First-principles data

Crystal; Symmetry; Case; Functional; Change in volume [%]
Mn2B (dimanganese boride); I4/mcm; at 6 GPa; r2SCAN; -1.663
hexagonal potassium bismuthide; P6_3/mmc; at 2 GPa; PBEsol; -12.20